DFT results

Q: What does DFT (LDA) give for Au$_5$Bi [#155]?
A: The conventional cell volume (hexagonal axes) is 327.5 Å³ and the number of formula units Z is 3.

Q: What does DFT-r2SCAN give for RbCu$_4$Se$_3$ [#123]?
A: The conventional cell volume is 161.1 Å³ and the number of formula units Z is 1.

Q: What does PET-OMat-S (machine-learned potential) give for CoNi$_4$Si$_{10}$ [#166]?
A: The conventional cell volume (hexagonal axes) is 592.2 Å³ and the number of atoms in the cell is 45.

Q: What does DFT-r2SCAN give for FeNiGe [#11]?
A: The conventional cell volume is 73.56 Å³ and the number of atoms in the cell is 6.

Task: estimate the r2SCAN+D4 result for hcp Ar [P63/mmc].
Answer: conventional cell volume 75.21 Å³ and number of atoms in the cell 2

Q: What does DFT-r2SCAN give for Sc4GeSe3 [I4/mmm]?
A: The conventional cell volume (Z = 2) is 328.6 Å³.

Q: What does DFT (LDA) give for VCrRu2 [P4/mmm]?
A: The conventional cell volume is 51.01 Å³ and the number of formula units Z is 1.

Q: What does r2SCAN+rVV10 give for CdI2-type SiS$_2$?
A: The conventional cell volume (3 atoms) is 54.73 Å³ and the volume per atom is 18.24 Å³.

Q: What does r2SCAN+rVV10 give for ZnTe?
A: The conventional cell volume is 225.0 Å³, the number of atoms in the cell is 8 and the volume per atom is 28.12 Å³.

Q: What does DFT-PBEsol give for Au$_7$In$_2$Ga$_2$ [#12]?
A: The conventional cell volume is 426.7 Å³ and the number of formula units Z is 2.

Task: estimate the DFT-PBEsol result for Th2Co3Au [P-6m2].
Answer: conventional cell volume 113.6 Å³ and number of atoms in the cell 6

Task: estimate the DFT-r2SCAN result for Cu$_2$Th$_3$P$_2$O$_4$ [#166].
Answer: conventional cell volume (hexagonal axes, Z = 3) 534.6 Å³

Q: What does DFT-HSE06 give for Cs$_2$Zn$_2$STe$_2$ [#12]?
A: The conventional cell volume is 486.1 Å³, the number of formula units Z is 2 and the volume per atom is 34.72 Å³.

Task: estimate the DFT (LDA) result for CsCl-type CoTi (remark: doubtful).
Answer: conventional cell volume 24.39 Å³, number of atoms in the cell 2 and volume per atom 12.19 Å³

Q: What does PBE+D3(BJ) give for SrAg$_2$Ga [#166]?
A: The conventional cell volume (hexagonal axes, Z = 3) is 283.7 Å³ and the volume per atom is 23.65 Å³.

Q: What does PBE+D3(BJ) give for WNbS2Se2 [P3m1]?
A: The conventional cell volume (Z = 1) is 115.3 Å³.

Task: estimate the DFT-r2SCAN result for K$_2$CuSi$_4$O$_{10}$ [#11].
Answer: conventional cell volume 960.8 Å³ and number of atoms in the cell 68

Q: What does DFT-r2SCAN give for NbMo$_6$ [#12]?
A: The conventional cell volume is 223.6 Å³, the number of atoms in the cell is 14 and the volume per atom is 15.97 Å³.

Task: estimate the DFT-HSE06 result for WSi$_2$C$_3$ [#44].
Answer: conventional cell volume (Z = 2) 133.5 Å³

Q: What does DFT-r2SCAN give for Li$_3$Ga$_2$H$_8$(BH$_4$) [#5]?
A: The conventional cell volume (Z = 2) is 391.0 Å³.

Task: estimate the DFT-HSE06 result for LiCa$_2$SbO [#123].
Answer: conventional cell volume 99.35 Å³, number of atoms in the cell 5 and volume per atom 19.87 Å³

Task: estimate the DFT-PBEsol result for Pt$_2$As [#139].
Answer: conventional cell volume (Z = 2) 102.3 Å³

Task: estimate the r2SCAN+U result for ordered Hf$_{0.5}$Ti$_{0.5}$O$_2$ [#113].
Answer: conventional cell volume (12 atoms) 137.9 Å³

Q: What does DFT-r2SCAN give for BaAl$_2$O$_3$(TeO$_3$) [#19]?
A: The conventional cell volume is 646.0 Å³ and the number of formula units Z is 4.

Task: estimate the DFT-r2SCAN result for HgPb$_3$S$_2$Te$_2$ [#8].
Answer: conventional cell volume (16 atoms) 543.2 Å³

Task: estimate the PET-OMat-S (machine-learned potential) result for CoAgGe2 [Pmn21].
Answer: conventional cell volume 135.0 Å³ and number of atoms in the cell 8

Q: What does vdW-DF3-opt1 give for Hf$_3$Ta$_3$Zr$_2$V [#146]?
A: The conventional cell volume (hexagonal axes, 27 atoms) is 520.4 Å³.

Q: What does r2SCAN+rVV10 give for inverse spinel CuFe$_2$O$_4$ [#74]?
A: The conventional cell volume (28 atoms) is 297.4 Å³.

Q: What does PET-MAD-S 1.6 (machine-learned potential) give for LiHg [#166]?
A: The conventional cell volume (hexagonal axes) is 117.5 Å³ and the number of atoms in the cell is 6.

Q: What does DFT-PBEsol give for B$_5$P$_2$BiSb$_2$ [#160]?
A: The conventional cell volume (hexagonal axes, Z = 3) is 472.8 Å³ and the volume per atom is 15.76 Å³.

Task: estimate the r2SCAN+rVV10 result for SrSnN2 [R-3m].
Answer: conventional cell volume (hexagonal axes, 12 atoms) 172.0 Å³

Task: estimate the DFT-r2SCAN result for Li5Rh3O8 [R-3m].
Answer: conventional cell volume (hexagonal axes) 434.9 Å³ and number of formula units Z 3